Calculated properties

At the HSE level, AlAgLa2S5 in Cmc2_1, No. 36 shows a theoretical electronic band gap of 2.19 eV. According to r²SCAN, Nb2ZrC3 in P-3m1, No. 164 has a bulk modulus K of 284 GPa. According to r²SCAN, Be2EuP2 in P-3m1, No. 164 has a Eu 5d projected DOS at the Fermi level (states/eV per Eu atom) of 0.11, a Eu 4f projected DOS at the Fermi level (states/eV per Eu atom) of 0.78 and a P 3p projected DOS at the Fermi level (states/eV per P atom) of 0.054. According to r²SCAN, ordered Cu3Ge0.25Si0.75 in P4/mmm, No. 123 has a real part of the dielectric constant at a wavelength of 633 nm of -20 and an imaginary part of the dielectric function at 633 nm of 8.9. At the Boltzmann equation in r2SCAN level, GaSm3O6 in Cmc2_1, No. 36 shows a fractional contribution of intermode tunnelling to κph at T = 300 K from the phonon Boltzmann equation in r2SCAN of 6.80 %, a ratio of largest to smallest principal lattice thermal conductivity at 300 K from the phonon Boltzmann equation at the r²SCAN level of 1.48, a lowest directional κL at 300 K (r2SCAN, phonon BTE) of 4.21 W/m·K, an average phonon broadening relative to mode frequency at 300 K from the BTE with the r2SCAN functional of 1.98 % and an orientationally averaged κ_lat at 300 K from r2SCAN of 5.11 W/m·K. According to r2SCAN+rVV10, Sc3MnTl4Se8 in R-3m, No. 166 has a saturation magnetization of 0.13 T and a spin polarization at EF of 72 %. According to HSE, PdCuCoY4 in P2/m, No. 10 has a theoretical electronic band gap of 0.00 eV. According to r²SCAN, VTiGe in I4/mmm, No. 139 has a worst-axis resistivity scaling figure of merit ρ0 × λ of 27.3 ×10⁻¹⁶ Ω m². At the r2SCAN with spin–orbit coupling level, electrons in cubic antiperovskite Ca3GeO in Pm-3m (remark: The undoped crystal's own electrons and holes change the coefficient by 10 μV/K or more up to 10¹⁹ per cm³ at 600 K and up to 10¹⁹ at 900 K, and the second set's often at heavier doping and lower temperature too. Those values, of which some even have their sign reversed, hang on the gap, and on giving electrons and holes the same relaxation time. r2SCAN usually makes a gap too narrow. HSE06 gives these bands a gap of 0.44 eV) shows a thermopower at 900 K for a doping level of 1e+18 cm⁻³ of 18 uV/K, a thermopower at 900 K for a doping level of 1e+19 cm⁻³ of -109 uV/K and a thermopower at 900 K for a doping level of 1e+20 cm⁻³ of -148 uV/K. According to r2SCAN+rVV10, ZnCaBaP2 in Cmc2_1, No. 36 has a bulk modulus K of 54 GPa. According to r2SCAN+rVV10, tetragonal ZrSiS(001) on top of rhombohedral CaCN2(01-12) has a shortest nearest-neighbour distance across the interface of 2.45 Å and an interfacial dipole energy of 1.21 eV. According to r2SCAN+rVV10, BiSnBa2As in P2_1/m, No. 11 has a threshold photon energy ħω_ib for interband absorption of 0.38 eV, an opaque-surface solar absorptance α_sol of 63 %, a light transmittance τv of a 10 nm layer of 36 %, a width of the hyperbolic frequency range of 0.00 eV and an absorptive part ε2 of the interband dielectric function averaged from 800 to 2500 nm of 5.0. At the r2SCAN shifted to the HSE06 gap level, LaLiGeO4 in Pbcn, No. 60 shows an index of refraction along a at a wavelength of 589 nm of 1.88, an index of refraction for b-polarized light (589 nm) of 1.90 and a refractive index at 589 nm for light polarized along c of 1.89. According to r²SCAN, Cu3MgCa3 in Cmcm, No. 63 has an elastic shear modulus of 17.2 GPa, an E-modulus of 45.2 GPa, a Poisson's ratio of 0.32, a mass density of 3.43 g/cm³, a K of 41.2 GPa and an elastic anisotropy index Aᵁ of 0.58. According to GGA-PBEsol, TiNbIr6 in P4/mmm has an average volume per atom of 14.4 A^3/atom. According to HSE, a defect pair of a Cd atom occupying a Ga lattice site and a N atom occupying a P lattice site in zinc-blende GaP in F-43m, No. 216 has an E_bind (Cd_Ga⁻¹ + N_P⁰ ⇌ (Cd_Ga–N_P)⁻¹, positive = bound) of 0.45 eV.